{"compound": "LiTi2Br8", "space_group": "C2/m", "method": "r2SCAN+U+rVV10", "energy above hull [meV/atom]": 117, "states at Fermi level [per eV per atom]": 0.46, "unenhanced Sommerfeld coefficient [mJ/(mol K²)]": 12.0, "density [g/cm³]": 3.52}
{"compound": "Nd(OH)3", "space_group": "P63/m", "method": "DFT (r2SCAN)", "isochoric heat capacity (50 K) [J/(mol K)]": 14.7, "isochoric heat capacity (100 K) [J/(mol K)]": 44.1, "isochoric heat capacity (200 K) [J/(mol K)]": 88.9, "isochoric heat capacity (298 K) [J/(mol K)]": 112.7, "isochoric heat capacity (600 K) [J/(mol K)]": 138.6, "isochoric heat capacity (1000 K) [J/(mol K)]": 148.4}
{"compound": "K3Cu2PdBr9", "space_group": "P-3m1", "method": "r2SCAN+U+rVV10", "energy above hull [meV/atom]": 26, "states at Fermi level [per eV per atom]": 0.24, "unenhanced Sommerfeld coefficient [mJ/(mol K²)]": 8.5, "density [g/cm³]": 4.44}
{"compound": "Mn₃Sr₂O₈", "space_group": "C2/m, No. 12", "method": "r2SCAN+U", "isochoric heat capacity (50 K) [J/(mol K)]": 27, "isochoric heat capacity (100 K) [J/(mol K)]": 84, "isochoric heat capacity (200 K) [J/(mol K)]": 185, "isochoric heat capacity (298 K) [J/(mol K)]": 242, "isochoric heat capacity (600 K) [J/(mol K)]": 299, "isochoric heat capacity (1000 K) [J/(mol K)]": 315}
{"compound": "GaFe₂Zr", "space_group": "Fm-3m, No. 225", "method": "PBEsol+DMFT", "electronic heat capacity coefficient γ [mJ/(mol K²)]": 38.512}
{"compound": "In2S3", "space_group": "R-3c", "method": "DFT (r2SCAN)", "vibrational entropy (50 K) [J/(mol K)]": 18.5, "vibrational entropy (100 K) [J/(mol K)]": 54.0, "vibrational entropy (200 K) [J/(mol K)]": 116.5, "vibrational entropy (298 K) [J/(mol K)]": 160.5, "vibrational entropy (600 K) [J/(mol K)]": 244.0, "vibrational entropy (1000 K) [J/(mol K)]": 306.5, "experiment": "In2S3 (SOL-A): standard entropy = 39.1 cal/(mol K) (298 K)"}
{"compound": "CuNb₂Hf", "space_group": "C2/m, No. 12", "method": "r2SCAN, harmonic", "ratio of the lowest phonon gap's upper edge to its lower (1 if there is no gap) by r2SCAN": 1, "zero-point energy by r2SCAN [meV per atom]": 25.5, "vibrational entropy at 298 K by r2SCAN [J/(mol K)]": 149.2}
{"compound": "IrV₂Te₆", "space_group": "C2/m, No. 12", "method": "PBEsol+DMFT", "electronic heat capacity coefficient γ [mJ/(mol K²)]": 82.440}
{"compound": "KMg(NH)(NH2)", "space_group": "Pnma", "method": "DFT (r2SCAN)", "vibrational entropy (50 K) [J/(mol K)]": 11.2, "vibrational entropy (100 K) [J/(mol K)]": 35.0, "vibrational entropy (200 K) [J/(mol K)]": 82.6, "vibrational entropy (298 K) [J/(mol K)]": 122.5, "vibrational entropy (600 K) [J/(mol K)]": 209.3, "vibrational entropy (1000 K) [J/(mol K)]": 281.4}
{"compound": "AgIr₂Y₃", "space_group": "P4/mmm, No. 123", "method": "DFT (r2SCAN)", "energy above hull [meV/atom]": 12, "cohesive energy [eV/atom]": 5.63, "states at Fermi level [per eV per atom]": 0.52, "unenhanced Sommerfeld coefficient [mJ/(mol K²)]": 7.32, "density [g/cm³]": 9.89, "formation energy with spin-orbit coupling [eV/atom]": -0.700}
{"compound": "TaScLa₂O₇", "space_group": "Imma, No. 74", "method": "DFT (r2SCAN)", "isochoric heat capacity (50 K) [J/(mol K)]": 41, "isochoric heat capacity (100 K) [J/(mol K)]": 99, "isochoric heat capacity (200 K) [J/(mol K)]": 180, "isochoric heat capacity (298 K) [J/(mol K)]": 220, "isochoric heat capacity (600 K) [J/(mol K)]": 257, "isochoric heat capacity (1000 K) [J/(mol K)]": 268}
{"compound": "Zn₆CuV", "space_group": "P4/mmm, No. 123", "method": "DFT (r2SCAN)", "energy above hull [meV/atom]": 59, "cohesive energy [eV/atom]": 2.21, "states at Fermi level [per eV per atom]": 0.41, "unenhanced Sommerfeld coefficient [mJ/(mol K²)]": 7.68, "density [g/cm³]": 7.68}
{"compound": "Nb₂WSi₂", "space_group": "P4/mbm, No. 127", "method": "PBEsol+DMFT", "electronic heat capacity coefficient γ [mJ/(mol K²)]": 7.265}
{"compound": "RuMnNbTi", "space_group": "F-43m, No. 216", "method": "PBEsol+DMFT", "electronic heat capacity coefficient γ [mJ/(mol K²)]": 2.952}
{"compound": "PdNi₃Ti₂HfAs₄", "space_group": "Pm, No. 6", "method": "DFT (r2SCAN)", "energy above hull [meV/atom]": 24, "cohesive energy [eV/atom]": 4.88, "states at Fermi level [per eV per atom]": 0.15, "unenhanced Sommerfeld coefficient [mJ/(mol K²)]": 3.8, "density [g/cm³]": 8.33, "formation energy with spin-orbit coupling [eV/atom]": -0.761}
{"compound": "NiMg₂La", "space_group": "Cmcm, No. 63", "method": "DFT (r2SCAN)", "vibrational entropy (50 K) [J/(mol K)]": 18.8, "vibrational entropy (100 K) [J/(mol K)]": 53.6, "vibrational entropy (200 K) [J/(mol K)]": 108.4, "vibrational entropy (298 K) [J/(mol K)]": 145.2, "vibrational entropy (600 K) [J/(mol K)]": 212.8, "vibrational entropy (1000 K) [J/(mol K)]": 263.2}
{"compound": "Fe₃MgSr₄O₁₂", "space_group": "Im-3m, No. 229", "method": "DFT (r2SCAN)", "energy above hull [meV/atom]": 0.0, "cohesive energy [eV/atom]": 5.19, "states at Fermi level [per eV per atom]": 0.17, "unenhanced Sommerfeld coefficient [mJ/(mol K²)]": 7.8, "density [g/cm³]": 5.42}
{"compound": "Al₃MnV₁₂", "space_group": "Pmmm, No. 47", "method": "DFT (r2SCAN)", "energy above hull [meV/atom]": 77, "cohesive energy [eV/atom]": 4.54, "states at Fermi level [per eV per atom]": 0.82, "unenhanced Sommerfeld coefficient [mJ/(mol K²)]": 30.9, "density [g/cm³]": 5.75}
{"compound": "Ag₂NiLa₆", "space_group": "P2₁/c, No. 14", "method": "DFT (r2SCAN)", "energy above hull [meV/atom]": 56, "cohesive energy [eV/atom]": 3.92, "states at Fermi level [per eV per atom]": 1.14, "unenhanced Sommerfeld coefficient [mJ/(mol K²)]": 24.12, "density [g/cm³]": 6.42}
{"compound": "PtYCaSi₃", "space_group": "Imm2, No. 44", "method": "DFT (r2SCAN)", "energy above hull [meV/atom]": 80, "cohesive energy [eV/atom]": 5.20, "states at Fermi level [per eV per atom]": 0.50, "unenhanced Sommerfeld coefficient [mJ/(mol K²)]": 7.02, "density [g/cm³]": 5.74, "formation energy with spin-orbit coupling [eV/atom]": -0.882}
{"compound": "Ba₇ZrB₆O₁₈", "space_group": "R-3, No. 148", "method": "DFT (r2SCAN)", "vibrational entropy (50 K) [J/(mol K)]": 83, "vibrational entropy (100 K) [J/(mol K)]": 237, "vibrational entropy (200 K) [J/(mol K)]": 509, "vibrational entropy (298 K) [J/(mol K)]": 710, "vibrational entropy (600 K) [J/(mol K)]": 1155, "vibrational entropy (1000 K) [J/(mol K)]": 1526}
{"compound": "Tl₂TaTi₃C₂", "space_group": "P3m1, No. 156", "system": "at 1.5 GPa", "method": "PBEsol+DMFT", "electronic heat capacity coefficient γ [mJ/(mol K²)]": 8.288}
{"compound": "Ga₉Rh₃Zr₂", "space_group": "Cmcm, No. 63", "method": "DFT (r2SCAN)", "energy above hull [meV/atom]": 0.0, "cohesive energy [eV/atom]": 4.47, "states at Fermi level [per eV per atom]": 0.18, "unenhanced Sommerfeld coefficient [mJ/(mol K²)]": 5.9, "density [g/cm³]": 8.47}
{"compound": "AuAg₂Sr₆", "space_group": "P2₁/c, No. 14", "method": "DFT (r2SCAN)", "energy above hull [meV/atom]": 25, "cohesive energy [eV/atom]": 2.52, "states at Fermi level [per eV per atom]": 0.73, "unenhanced Sommerfeld coefficient [mJ/(mol K²)]": 15.57, "density [g/cm³]": 4.33, "formation energy with spin-orbit coupling [eV/atom]": -0.306}
{"compound": "Li₇Rh", "space_group": "Fm-3m, No. 225", "system": "shear strain of +2.25% between the [001] and [110] directions", "method": "PBEsol+DMFT", "electronic heat capacity coefficient γ [mJ/(mol K²)]": 7.488}
{"compound": "AuAg₅Te₆", "space_group": "P-1, No. 2", "method": "r2SCAN+rVV10", "energy above hull [meV/atom]": 45, "cohesive energy [eV/atom]": 2.92, "states at Fermi level [per eV per atom]": 0.34, "unenhanced Sommerfeld coefficient [mJ/(mol K²)]": 9.5, "density [g/cm³]": 7.99, "formation energy with spin-orbit coupling [eV/atom]": -0.030}
{"compound": "Sr3Ga2As4", "space_group": "C2/m", "method": "r2SCAN+rVV10", "energy above hull [meV/atom]": 61, "cohesive energy [eV/atom]": 3.68, "states at Fermi level [per eV per atom]": 0.06, "unenhanced Sommerfeld coefficient [mJ/(mol K²)]": 1.17, "density [g/cm³]": 4.92, "experiment": "Sr3Ga2As4 (C2/c): density = 4.847 g/cm³ (single crystal, 200 K, calculated from X-ray cell)"}
{"compound": "PdIrGe₂", "space_group": "Pmn2₁, No. 31", "method": "PBEsol+DMFT", "electronic heat capacity coefficient γ [mJ/(mol K²)]": 1.792}
{"compound": "AlPd₆Mo", "space_group": "P4/mmm, No. 123", "method": "DFT (r2SCAN)", "energy above hull [meV/atom]": 47, "cohesive energy [eV/atom]": 4.55, "states at Fermi level [per eV per atom]": 0.42, "unenhanced Sommerfeld coefficient [mJ/(mol K²)]": 7.84, "density [g/cm³]": 10.74}
{"compound": "Li2BaS2", "space_group": "I4/mmm", "method": "r2SCAN+rVV10, harmonic, at constant volume", "harmonic heat capacity at 298 K by r2SCAN [J/(mol K)]": 108.5}
{"compound": "InBa₂O", "space_group": "Cmcm, No. 63", "method": "r2SCAN+rVV10", "energy above hull [meV/atom]": 96, "cohesive energy [eV/atom]": 4.10, "states at Fermi level [per eV per atom]": 0.31, "unenhanced Sommerfeld coefficient [mJ/(mol K²)]": 2.92, "density [g/cm³]": 5.86}
{"compound": "Sc₄As₃Se", "space_group": "Pm-3m, No. 221", "method": "PET-OMAD-S (machine-learned potential)", "lowest optical phonon at the zone centre (negative if imaginary) [cm⁻¹]": 99.06, "mean linear thermal expansion coefficient at 300 K [10⁻⁶/K]": 11.55, "mean Grüneisen parameter at 300 K": 1.588, "heat capacity at constant pressure at 300 K [J/(mol K)]": 189.28, "entropy at 298.15 K [J/(mol K)]": 238.96}